Computed values

TiMoP2 (P-3m1)
functional: DFT (r2SCAN)
energy above the hull (EAH): 92 meV per atom
E_coh: 5.19 eV atom⁻¹
N(E_F): 0.45 per eV per atom
γ_bare: 4.24 mJ/(mol K²)
mass density: 5.78 g/cm^3

Co1 Hf1 Ir1 Sc1 (F-43m)
functional: DFT (r2SCAN)
energy above the hull (EAH): 0.0 meV per atom
E_coh: 6.35 eV atom⁻¹
N(E_F): 0.30 per eV per atom
γ_bare: 2.80 mJ/(mol K²)
mass density: 11.93 g/cm^3
ΔE_f with SOC: -0.797 eV atom⁻¹

Mo6 Nb3 Ta1 W2 (Immm)
functional: DFT (r2SCAN)
energy above the hull (EAH): 51 meV per atom
E_coh: 6.49 eV atom⁻¹
N(E_F): 0.45 per eV per atom
γ_bare: 12.8 mJ/(mol K²)
mass density: 11.86 g/cm^3
ΔE_f with SOC: -0.076 eV atom⁻¹

Pt4 Rh4 Ru1 (I4/mmm)
functional: DFT (r2SCAN)
energy above the hull (EAH): 8 meV per atom
E_coh: 5.67 eV atom⁻¹
N(E_F): 1.38 per eV per atom
γ_bare: 29.34 mJ/(mol K²)
mass density: 16.55 g/cm^3
ΔE_f with SOC: -0.027 eV atom⁻¹